Simulation summary

HSE06 run on LiUTe2 [R-3m] finished: net spin moment = 0.75 μ_B/atom
r2SCAN run on Mn2Cr4SeS7 [R3m] finished: net spin moment = 0.86 μ_B/atom [measured: MnCr2S3.5Se0.5 (alloy, spinel, Fd-3m): saturation moment per atom 0.457 μB (1.5 K, extrapolated to zero field)]
r2SCAN run on YIr3B [Pm-3m] finished: net spin moment = 0.00 μ_B/atom
r2SCAN+rVV10 run on Na2TlTaTe4 [I-42m] finished: net spin moment = 0.00 μ_B/atom
r2SCAN+rVV10 run on PbPtF8 [P-1] finished: net spin moment = 0.00 μ_B/atom
r2SCAN run on ScCoIr2B2 [Cmmm] finished: net spin moment = 0.00 μ_B/atom
r2SCAN run on TlMo2S4 [P-3m1] finished: net spin moment = 0.00 μ_B/atom
r2SCAN run on Mo3P7 [Im-3m] finished: net spin moment = 0.00 μ_B/atom